{"formula": "RhCoTiSc", "sg": "P4mm", "xc": "r2SCAN", "calculated band gap [eV]": 0.00}
{"formula": "Er2SiO4Se", "sg": "Pbcm", "case": "at 300 K", "xc": "r2SCAN", "lattice thermal conductivity [W/(m K)]": 2.8, "isotopically pure lattice thermal conductivity [W/(m K)]": 2.8, "lattice thermal conductivity in 100 nm grains [W/(m K)]": 2.2, "lattice thermal diffusivity [mm²/s]": 1.2, "isochoric heat capacity [MJ/(m³ K)]": 2.29, "heat capacity weighted anharmonic linewidth percent of frequency": 1.8}
{"formula": "LaRbSe₂", "sg": "R-3m", "xc": "r²SCAN+rVV10", "mean Bader basin volume (Rb) [Å³]": 29.2, "mean Bader basin volume (La) [Å³]": 22.5, "mean Bader basin volume (Se) [Å³]": 41.5}
{"formula": "zinc blende GaP", "case": "interstitial Cu diffusion, q = +1", "xc": "r2SCAN", "migration barrier (in all three dimensions) [eV]": 0.48}
{"formula": "AuSr₂As", "sg": "Fm-3m", "xc": "WC", "lowest optical phonon at the zone centre (negative if imaginary) [cm⁻¹]": 70.32}
{"formula": "Al2SiO4F2", "sg": "P42/mnm", "xc": "HSE06", "calculated band gap [eV]": 7.69}
{"formula": "SrMg2Al2N4", "sg": "Cm", "xc": "r²SCANh", "static dielectric constant": 13.4}
{"formula": "Ag", "sg": "Fm-3m", "xc": "r2SCAN", "absorption of a small sphere in water (400 to 700 nm) [μm²/μm³]": 70, "absorption of a small sphere in water (700 to 1350 nm) [μm²/μm³]": 0.37}
{"formula": "Ga₄Ba₅Te₄S₇", "sg": "Imm2", "xc": "r²SCAN+rVV10", "energy above hull [meV/atom]": 0.0, "cohesive energy [eV/atom]": 4.34, "density [g/cm³]": 4.79, "formation energy with spin-orbit coupling [eV/atom]": -1.596}
{"formula": "MgCuBaTe₃", "sg": "Cmcm", "xc": "r²SCAN+rVV10", "permittivity at 633 nm (ε1)": 4.5, "permittivity at 633 nm (ε2)": 0.75}
{"formula": "Ge₁₀Si₅C", "sg": "P1", "xc": "LDA", "density of states within about 0.4 eV of the Fermi level [states/eV per atom]": 0.066}
{"formula": "NpPO₄F", "sg": "P2₁/c", "xc": "r2SCAN", "rms displacement at 298 K (O, a) [Å]": 0.113, "rms displacement at 298 K (O, b) [Å]": 0.087, "rms displacement at 298 K (O, c) [Å]": 0.104, "rms displacement at 298 K (F, a) [Å]": 0.182, "rms displacement at 298 K (F, b) [Å]": 0.099, "rms displacement at 298 K (F, c) [Å]": 0.082}